Simulation summary

1. tetragonal GeO<sub>2</sub>(110) grown on TiO<sub>2</sub>(100) [P4<sub>2</sub>/mnm], coincidence cell 4: r2SCAN+rVV10 with HSE06 band edges valence offset (film less substrate) -1.72 eV, conduction offset (film less substrate) -1.34 eV
2. Na<sub>4</sub>U<sub>3</sub>NpN<sub>8</sub> (No. 166): r2SCAN other spins edge below the valence band top 1.33 eV, other spins edge above the conduction band bottom 0.16 eV
3. CaLaZn (No. 107): PBEsol volume 29.0 Å³/atom
4. ordered SrSe<sub>0.8</sub>Te<sub>0.2</sub> (No. 71): DD-r2SCANH computed band gap 3.48 eV
5. C<sub>12</sub>H<sub>6</sub>O<sub>2</sub>S<sub>2</sub> (No. 14): r2SCAN+rVV10 elastic constant (C11) 45.3 GPa, elastic constant (C12) 4.1 GPa, elastic constant (C13) 13.0 GPa, elastic constant (C22) 17.7 GPa, elastic constant (C23) 8.6 GPa, elastic constant (C33) 17.1 GPa
6. Sc<sub>4</sub>WRu<sub>5</sub> (No. 123): PBEsol bulk modulus 176 GPa
7. LiSi<sub>2</sub>B (No. 137): HSE06 computed least direct gap 1.74 eV, computed band gap with spin-orbit coupling 1.60 eV
8. NiCu (No. 129): r2SCAN volume 11.0 Å³/atom